{"formula": "MgTlY", "sg": "P-62m, No. 189", "case": "electrons as charge carriers", "xc": "HSE06 + SOC", "peak relaxation-time-normalized power factor at 300 K [×10¹⁰ W/(m K² s)]": 4.5, "peak relaxation-time-normalized power factor at 600 K [×10¹⁰ W/(m K² s)]": 17, "peak relaxation-time-normalized power factor at 900 K [×10¹⁰ W/(m K² s)]": 26}
{"formula": "K2WO4 (potassium orthotungstate)", "sg": "C2/m, No. 12", "case": "electrons as charge carriers", "xc": "r²SCAN + SOC", "peak relaxation-time-normalized power factor at 300 K [×10¹⁰ W/(m K² s)]": 3.2, "peak relaxation-time-normalized power factor at 600 K [×10¹⁰ W/(m K² s)]": 8.3, "peak relaxation-time-normalized power factor at 900 K [×10¹⁰ W/(m K² s)]": 13}
{"formula": "CuRhS4Sn", "sg": "Imma, No. 74", "case": "electrons as charge carriers", "xc": "HSE06 + SOC", "peak relaxation-time-normalized power factor at 300 K [×10¹⁰ W/(m K² s)]": 15, "peak relaxation-time-normalized power factor at 600 K [×10¹⁰ W/(m K² s)]": 50, "peak relaxation-time-normalized power factor at 900 K [×10¹⁰ W/(m K² s)]": 85}
{"formula": "CdC2O4 (cadmium(II) oxalate)", "sg": "P21/c, No. 14", "case": "holes", "xc": "r²SCAN + SOC", "peak relaxation-time-normalized power factor at 300 K [×10¹⁰ W/(m K² s)]": 27, "peak relaxation-time-normalized power factor at 600 K [×10¹⁰ W/(m K² s)]": 44, "peak relaxation-time-normalized power factor at 900 K [×10¹⁰ W/(m K² s)]": 53}
{"formula": "antifluorite disodium telluride", "case": "holes", "xc": "HSE06 + SOC", "peak relaxation-time-normalized power factor at 300 K [×10¹⁰ W/(m K² s)]": 12, "peak relaxation-time-normalized power factor at 600 K [×10¹⁰ W/(m K² s)]": 34, "peak relaxation-time-normalized power factor at 900 K [×10¹⁰ W/(m K² s)]": 51}
{"formula": "Ag2In2GeSe6", "sg": "Cc", "case": "electrons", "xc": "HSE06 + SOC", "peak relaxation-time-normalized power factor at 300 K [×10¹⁰ W/(m K² s)]": 1.7, "peak relaxation-time-normalized power factor at 600 K [×10¹⁰ W/(m K² s)]": 4.6, "peak relaxation-time-normalized power factor at 900 K [×10¹⁰ W/(m K² s)]": 8.7}
{"formula": "Ca2CrN3", "sg": "P-1, No. 2", "case": "electrons as charge carriers", "xc": "r²SCAN + SOC", "remark": "The undoped crystal's own electrons and holes change the coefficient by 10 μV/K or more up to 10¹⁹ per cm³ at 900 K, and the second set's often at heavier doping and lower temperature too. Those values hang on the gap, and on giving electrons and holes the same relaxation time. r2SCAN usually makes a gap too narrow. HSE06 gives these bands a gap of 2.04 eV", "peak relaxation-time-normalized power factor at 300 K [×10¹⁰ W/(m K² s)]": 12, "peak relaxation-time-normalized power factor at 600 K [×10¹⁰ W/(m K² s)]": 25, "peak relaxation-time-normalized power factor at 900 K [×10¹⁰ W/(m K² s)]": 31}
{"formula": "stannite Ag2CdS4Sn", "case": "electrons as charge carriers", "xc": "HSE06 + SOC", "peak relaxation-time-normalized power factor at 300 K [×10¹⁰ W/(m K² s)]": 1.6, "peak relaxation-time-normalized power factor at 600 K [×10¹⁰ W/(m K² s)]": 4.4, "peak relaxation-time-normalized power factor at 900 K [×10¹⁰ W/(m K² s)]": 7.9}
{"formula": "BKN2Na2", "sg": "I4/mmm, No. 139", "case": "holes", "xc": "r²SCAN + SOC", "peak relaxation-time-normalized power factor at 300 K [×10¹⁰ W/(m K² s)]": 30, "peak relaxation-time-normalized power factor at 600 K [×10¹⁰ W/(m K² s)]": 46, "peak relaxation-time-normalized power factor at 900 K [×10¹⁰ W/(m K² s)]": 51}
{"formula": "Na2O2 (disodium peroxide)", "sg": "P-62m, No. 189", "case": "electrons as charge carriers", "xc": "r²SCAN + SOC", "peak relaxation-time-normalized power factor at 300 K [×10¹⁰ W/(m K² s)]": 4.5, "peak relaxation-time-normalized power factor at 600 K [×10¹⁰ W/(m K² s)]": 13, "peak relaxation-time-normalized power factor at 900 K [×10¹⁰ W/(m K² s)]": 27}
{"formula": "Ag2PbGeS4", "sg": "Ama2", "case": "electrons", "xc": "r²SCAN + SOC", "remark": "The undoped crystal's own electrons and holes change the coefficient by 10 μV/K or more up to 10¹⁸ per cm³ at 900 K, and the second set's often at heavier doping and lower temperature too. Those values hang on the gap, and on giving electrons and holes the same relaxation time. r2SCAN usually makes a gap too narrow", "peak relaxation-time-normalized power factor at 300 K [×10¹⁰ W/(m K² s)]": 9.8, "peak relaxation-time-normalized power factor at 600 K [×10¹⁰ W/(m K² s)]": 22, "peak relaxation-time-normalized power factor at 900 K [×10¹⁰ W/(m K² s)]": 31}
{"formula": "AgAsS3Zn", "sg": "Cc, No. 9", "case": "holes", "xc": "r²SCAN + SOC", "peak relaxation-time-normalized power factor at 300 K [×10¹⁰ W/(m K² s)]": 13, "peak relaxation-time-normalized power factor at 600 K [×10¹⁰ W/(m K² s)]": 24, "peak relaxation-time-normalized power factor at 900 K [×10¹⁰ W/(m K² s)]": 27}
{"formula": "AlSSi", "sg": "R-3m, No. 166", "case": "holes", "xc": "HSE06 + SOC", "peak relaxation-time-normalized power factor at 300 K [×10¹⁰ W/(m K² s)]": 10, "peak relaxation-time-normalized power factor at 600 K [×10¹⁰ W/(m K² s)]": 21, "peak relaxation-time-normalized power factor at 900 K [×10¹⁰ W/(m K² s)]": 31}
{"formula": "Ba3O4P2Se4", "sg": "P-1, No. 2", "case": "holes", "xc": "HSE06 + SOC", "peak relaxation-time-normalized power factor at 300 K [×10¹⁰ W/(m K² s)]": 4.6, "peak relaxation-time-normalized power factor at 600 K [×10¹⁰ W/(m K² s)]": 8.3, "peak relaxation-time-normalized power factor at 900 K [×10¹⁰ W/(m K² s)]": 11}
{"formula": "Ca6S8Zr", "sg": "Fm-3m, No. 225", "case": "electrons as charge carriers", "xc": "r²SCAN + SOC", "peak relaxation-time-normalized power factor at 300 K [×10¹⁰ W/(m K² s)]": 12, "peak relaxation-time-normalized power factor at 600 K [×10¹⁰ W/(m K² s)]": 32, "peak relaxation-time-normalized power factor at 900 K [×10¹⁰ W/(m K² s)]": 44}
{"formula": "GeIrP", "sg": "Pmn21, No. 31", "case": "electrons as charge carriers", "xc": "r²SCAN + SOC", "remark": "The undoped crystal's own electrons and holes change the coefficient by 10 μV/K or more up to 10¹⁸ per cm³ at 300 K, up to 10²⁰ at 600 K and up to 10²⁰ at 900 K, and the second set's often at heavier doping and lower temperature too. Those values, of which some even have their sign reversed, hang on the gap, and on giving electrons and holes the same relaxation time. r2SCAN usually makes a gap too narrow. HSE06 gives these bands a gap of 0.45 eV", "peak relaxation-time-normalized power factor at 300 K [×10¹⁰ W/(m K² s)]": 10, "peak relaxation-time-normalized power factor at 600 K [×10¹⁰ W/(m K² s)]": 26, "peak relaxation-time-normalized power factor at 900 K [×10¹⁰ W/(m K² s)]": 44}